Simulation summary

At the DD-RSH-CAM level, Se vacancy in CsAs2Se3 [Pnma] (site 8d at 0.12 0.51 0.34) (remark: further charges may be stable) shows a double donor level (2+/+) above Ev of 0.82 eV, a double donor level (2+/+) below Ec of 1.53 eV, a donor level (+/0) above Ev of 1.15 eV, a donor level (+/0) below Ec of 1.20 eV, a transition level (0/2-) above Ev of 2.00 eV and a transition level (0/2-) below Ec of 0.36 eV. At the HSE06 + SOC level, holes in Ga2SnSe4 [#66] shows a peak relaxation-time-normalized power factor at 300 K with S at least 100 μV K⁻¹ in absolute value of 5.7 ×10¹⁰ W/(m K² s). At the r²SCAN level, LaMg3Rh4 [#123] shows a bulk modulus B0 of 112 GPa. According to r2SCAN+rVV10, BaAu2SnS4 [#23] (T = 300 K) has an a-axis lattice thermal conductivity of a single 100 nm grain of 1.4 W/(m·K), a κL ∥ b (within one 100 nm grain) of 0.51 W/(m·K) and a κL ∥ c (within one 100 nm grain) of 0.93 W/(m·K). According to r²SCAN, Sc3Fe2Ge3 [#63] has an electronic DOS at the Fermi energy of 0.42 per eV per atom. At the r²SCAN level, Ni4RhPt5 [#123] shows a net magnetization of 0.67 Bohr magnetons per atom. At the r2SCAN+rVV10 level, tetragonal Ca4Sb2O(001) with a tetragonal YB4(001) overlayer shows a shortest nearest-neighbour distance across the interface of 2.33 angstrom and an interface dipole barrier of -0.99 eV. At the r²SCAN level, Y2O(CN2)2 [C2/c] shows an average volume per atom of 11.8 Å³ per atom. In the lab, unstrained RbF (NaCl structure, Fm-3m) shows a density of 3.844 g/cm³ (298 K, X-ray density, X-ray diffraction). At the PBEsol level, rock-salt RbF (under uniaxial strain of -1% in the [110] direction) shows a volumetric mass density of 3.952 g/cc, a mean nearest-neighbour distance of 2.797 angstrom, a minimum first-shell distance around F of 2.797 angstrom, a distance from fluorine to the furthest atom in its first coordination sphere of 2.806 angstrom and an average Poisson strain of 0.296 %. According to r²SCAN, CsKS [#62] (keeping the RbKS lattice) has a bulk modulus B0 of 27 GPa. At the r2SCAN+U level, a random mixed crystal of V1.5Fe0.5O3 [#15] shows an average V–O nearest-neighbor distance of 2.02 angstrom and an average Fe–O nearest-neighbor distance of 2.05 angstrom. At the PBEsol+SOC level, EuPd3 [#221] shows a net magnetization of 1.58 Bohr magnetons per atom. According to r²SCAN, TaFe4Rh [F-43m] has a bulk modulus B0 of 193 GPa. At the r2SCAN+rVV10 with HSE06 band edges level, an arsenic dopant on a sulfur site in Zn4(P2S6)3 [#12] (Wyckoff 4i, at 0.4 0 0.12 in direct coordinates) shows a ZPL position for hole capture by a center of charge -1 of 1.80 eV and a classical barrier for nonradiative hole capture in charge state -1 of 0.18 eV. At the HSE06 level, K3Ce2YO6 [#12] shows a maximum absolute local magnetic moment on Ce (atomic-sphere integration) of 0.93 μ_B. According to r2SCAN+U, Ba2MnO3 [#15] has a calculated energy gap of 2.74 eV. According to r2SCAN + SOC, holes in Nb2Co2GaSb [#122] (remark: The undoped crystal's own electrons and holes change the coefficient by 10 μV/K or more up to 10¹⁹ per cm³ at 900 K, and the second set's often at heavier doping and lower temperature too. Those values hang on the gap, and on giving electrons and holes the same relaxation time. HSE06 gives these bands a gap of 1.22 eV) has a maximum PF/τ at 300 K of 27 ×10¹⁰ W/(m K² s), a maximum PF/τ at 600 K of 55 ×10¹⁰ W/(m K² s) and a maximum PF/τ at 900 K of 69 ×10¹⁰ W/(m K² s). At the r2SCAN+rVV10 level, C16H20CuMo6N6O22 [#2] shows a shear modulus G of 15.4 GPa, a Young's modulus of 39.7 GPa, a transverse contraction ratio of 0.29, a volumetric mass density of 2.94 g/cc, a bulk modulus of 25.1 GPa and a universal elastic anisotropy index of 2.9. At the HSE06 level, MgCd2ZnTe4 [#121] shows a calculated direct band gap of 2.07 eV. At the r2SCAN+U level, V4O7F5 [#1] shows an energy above the ground-state hull of 37 meV per atom and a volumetric mass density of 3.38 g/cc. According to r2SCAN + SOC, Mn3Pd4Ag [#47] has an orbital magnetic moment of silver with spins along the b axis of 0.007 μ_B and an Ag orbital magnetic moment (spin quantization axis along c) of 0.006 μ_B. According to r²SCAN, K2HfTeO6 [#225] (under uniaxial strain of -1.2% in the [001] direction) has a lowest zone-center optical phonon frequency (negative if imaginary) of 137.3 cm^-1, a mean clamped-ion dielectric constant of 3.839, a static refractive index n(0) averaged over directions of 1.959 and a linear birefringence (e-ray index minus o-ray index) of -0.005. At the r²SCAN level, Ga4Se2TeS3 [#1] (remark: doubtful) shows a mean clamped-ion dielectric constant of 6.546 and a static refractive index n(0) averaged over directions of 2.558. At the a dielectric-dependent hybrid + SOC level, BaTiO3/Sr0.5Ca0.5ZrO3 on Sr0.5Pb0.5Sn0.25Ti0.75O3(001) (remark: this method failed a lab check: barrier for electrons) shows a conduction-band edge of Sr0.5Ca0.5ZrO3 above that of BaTiO3 of 1.826 eV. At the PBEsol level, NdCoSi3 [#107] shows an electronic DOS in a window of about ±0.2 eV centered on the Fermi energy of 1.152 states/eV per atom, a spin polarisation near the Fermi level of 71.79 % and a maximum site-projected spin moment of 3.096 μ_B. According to r2SCAN+U and HSE06, CuMgMn3O8 [#8] (remark: signs depend on the cell's orientation) has a piezoelectric coefficient e11 of 0.04 C/m², a piezoelectric coefficient e12 of 0.37 C/m², a piezoelectric coefficient e13 of 0.16 C/m², a piezoelectric coefficient e15 of 0.09 C/m², a piezoelectric coefficient e24 of -0.01 C/m² and a piezoelectric coefficient e26 of 0.17 C/m². At the r2SCAN shifted to the HSE06 gap level, CuZnSnO4 [Imma] shows a photon energy at which the direct absorption coefficient reaches 1 μm⁻¹ of 3.17 eV, a calculated offset of the absorption onset above the band gap of 0.22 eV, a photon energy at which the direct absorption coefficient reaches 10 μm⁻¹ of 3.57 eV, a direct absorption coefficient at 589 nm of 0.00 per μm and a theoretical maximum power conversion efficiency of a 0.5 μm thick solar cell from direct absorption of 2.9 %. At the r²SCAN level, dolomite-type BaTi(BO3)2 [R-3] shows a formation energy from the elements of -3.05 eV per atom. At the r2SCAN+rVV10 level, AcSCl [#61] shows a calculated energy gap of 3.68 eV. At the r²SCAN level, Sc2IrSi [#38] shows a 450 nm reflectance of 48 %, a 550 nm reflectance of 59 %, a 633 nm reflectance of 65 % and a 650 nm reflectance of 65 %. At the r2SCAN+D3(BJ) level, C8H8OS2 [#2] (remark: doubtful: the cell may not be fully relaxed) shows a unit cell dimension a of 6.752 angstrom and a length of lattice vector b of 7.852 angstrom. At the r²SCAN level, Hf2AuZn [#123] shows an absorptive part of the interband relative permittivity at 0.5 eV of 56, an absorptive part of the interband relative permittivity at 0.75 eV of 43, an absorptive part of the interband relative permittivity at 1 eV of 28, an absorptive part of the interband relative permittivity at 1.25 eV of 19, an absorptive part of the interband relative permittivity at 1.5 eV of 14 and an absorptive part of the interband relative permittivity at 2 eV of 11.